Q: What does r2SCAN+rVV10 give for rutile lead dioxide (+1.5% uniaxial strain along [100], other dimensions held)?
A: The strain-induced change in total energy is 1.392 meV atom⁻¹ and the tension-positive uniaxial stress is 2.478 GPa.

Task: estimate the MACE-MPA-0 (machine-learned potential) result for RhNiPt$_2$Al$_4$ [Imm2, no. 44] (-1.6% uniaxial strain along [010]) (remark: doubtful: it relaxed to a cell whose proportions differ from the given one's by over 8%).
Answer: strain-induced change in total energy 1.120 meV atom⁻¹ and tension-positive uniaxial stress -1.854 GPa

Q: What does r2SCAN meta-GGA give for ScGaAl$_2$N$_4$ [Cmmm, no. 65] (+2.4% uniaxial strain along [100], other dimensions held)?
A: The strain-induced change in total energy is 7.915 meV atom⁻¹ and the tension-positive uniaxial stress is 11.26 GPa.

Q: What does PET-OMat-S (machine-learned potential) give for AgTlVF$_6$ [F$\bar{4}$3m, no. 216] (-4.5% biaxial strain in the (111) plane)?
A: The strain-induced change in total energy is 7.341 meV atom⁻¹ and the mean in-plane stress σ$_∥$ (positive = tensile) is -1.387 GPa.

Task: estimate the DFT (PBEsol) result for Cu$_2$SnS$_3$ (dicopper tin trisulfide) [Cc, no. 9] (-1% uniaxial strain along [001]).
Answer: strain-induced change in total energy 0.486 meV atom⁻¹ and tension-positive uniaxial stress -0.792 GPa

Q: What does r2SCAN+rVV10 give for HfSnPt$_2$S$_8$ [P2/m, no. 10] (-2% biaxial strain in the (001) plane)?
A: The strain-induced change in total energy is 10.41 meV atom⁻¹ and the mean in-plane stress σ$_∥$ (positive = tensile) is -4.068 GPa.

Q: What does PET-OMat-S (machine-learned potential) give for Y$_2$AlN$_3$ [Immm, no. 71] (+2.4% biaxial strain in the (010) plane)?
A: The strain-induced change in total energy is 14.38 meV atom⁻¹ and the mean in-plane stress σ$_∥$ (positive = tensile) is 7.007 GPa.

Task: estimate the DFT (PBEsol) result for LaSeO$_3$F [P$\bar{1}$, no. 2] (-4.5% uniaxial strain along [001], other dimensions held).
Answer: strain-induced change in total energy 17.70 meV atom⁻¹ and tension-positive uniaxial stress -5.855 GPa